At the rVV10 level, Hf2S10SnTi2 (C2/m) shows a unit cell volume (Z = 2) of 655.1 Å³. At the DFT-PBE level, ordered TlCl0.5Br0.5 (P4/mmm) shows a unit cell volume (4 atoms) of 125.6 Å³.